{"compound": "Nb2Mo", "space_group": "P4/mmm", "method": "HSE", "unit cell volume [Å³]": 101.3, "number of formula units Z": 2, "volume per atom [Å³]": 16.88}
{"compound": "half-Heusler NiZrGe", "space_group": "F-43m, cubic", "method": "GGA-PBE", "conventional cell volume [Å³]": 204.8, "number of atoms in the cell": 12}
{"compound": "La2Mn3ZnSi4 (lanthanum manganese zinc silicide)", "space_group": "P-4m2, tetragonal", "method": "GGA-PBEsol", "cell volume [Å³]": 169.4, "number of formula units Z": 1}
{"compound": "Ga8P5As3", "space_group": "Pm, monoclinic", "method": "GGA-PBE", "volume of the unit cell [Å³]": 349.8, "number of formula units Z": 1}
{"compound": "SrAg2S2", "space_group": "P-3m1", "method": "r²SCAN", "unit cell volume (5 atoms) [Å³]": 111.5, "volume per atom [Å³]": 22.31}
{"compound": "CdZnS2 (cadmium zinc sulfide)", "space_group": "P3m1, trigonal", "method": "GGA-PBEsol", "volume of the conventional unit cell [Å³]": 87.56, "number of formula units Z": 1}
{"compound": "Rb2Sb2TeSe3", "space_group": "P1", "method": "GGA-PBEsol", "volume of the conventional unit cell (8 atoms) [Å³]": 299.0, "volume per atom [Å³]": 37.37}
{"compound": "Ba2PtH4 (barium platinum hydride)", "space_group": "I4/mmm, tetragonal", "method": "B3PW91", "unit cell volume [Å³]": 247.0, "number of atoms in the cell": 14, "volume per atom [Å³]": 17.64}
{"compound": "BaZn2GeSn", "space_group": "I4mm, tetragonal", "method": "HSE", "unit-cell volume (Z = 2) [Å³]": 240.5}
{"compound": "MgPd2Sn2", "space_group": "P-3m1", "method": "r²SCAN", "cell volume (5 atoms) [Å³]": 98.50, "volume per atom [Å³]": 19.70}
{"compound": "intermetallic Fe3CoNi12", "space_group": "Amm2, orthorhombic", "method": "GGA-PBEsol", "cell volume V (Z = 2) [Å³]": 337.8}
{"compound": "Bi2AlO5", "space_group": "C2/c", "method": "r²SCAN+rVV10", "conventional cell volume [Å³]": 921.6, "number of formula units Z": 8}
{"compound": "Be31CoO32 (beryllium cobalt oxide)", "space_group": "Fmm2, orthorhombic", "method": "r²SCAN0", "unit cell volume (Z = 4) [Å³]": 1828}
{"compound": "BaZn2O3 (barium zinc oxide)", "space_group": "Immm, orthorhombic", "method": "WC", "unit cell volume [Å³]": 158.6, "number of atoms in the cell": 12}
{"compound": "Hg2MgZnSe4", "space_group": "Fmm2", "method": "PET-MAD-S 1.6 (machine-learned potential)", "conventional cell volume [Å³]": 863.6, "number of atoms in the cell": 32, "volume per atom [Å³]": 26.99}
{"compound": "Ba2GaTaO6 (barium gallium tantalum oxide)", "space_group": "P-3m1, trigonal", "method": "r²SCAN", "cell volume V [Å³]": 407.7, "number of formula units Z": 3}
{"compound": "In2Al3GaP6", "space_group": "P1", "method": "r²SCAN", "unit-cell volume [Å³]": 264.7, "number of atoms in the cell": 12}
{"compound": "AlB2-type TiB2", "method": "GGA-PBEsol", "unit cell volume (3 atoms) [Å³]": 25.11}
{"compound": "Zn2AuCu", "space_group": "P4/mmm", "method": "LDA", "unit cell volume [Å³]": 53.52, "number of atoms in the cell": 4}
{"compound": "YSF", "space_group": "Pnma, orthorhombic", "method": "LDA", "unit cell volume (Z = 4) [Å³]": 232.2}
{"compound": "SnS (tin sulfide)", "space_group": "P3m1, trigonal", "method": "r²SCAN+rVV10", "conventional cell volume [Å³]": 55.32, "number of atoms in the cell": 2}
{"compound": "1T-VSe2", "method": "r²SCAN", "volume of the conventional unit cell (3 atoms) [Å³]": 64.77}
{"compound": "ZrPt2Se6 (zirconium platinum selenide)", "space_group": "P-31m, trigonal", "method": "rev-vdW-DF2", "conventional cell volume (Z = 1) [Å³]": 215.9}
{"compound": "Ca16Zr15TiO48 (calcium zirconium titanium oxide)", "space_group": "P-1, triclinic", "method": "r²SCAN0", "conventional cell volume [Å³]": 1010, "number of formula units Z": 1}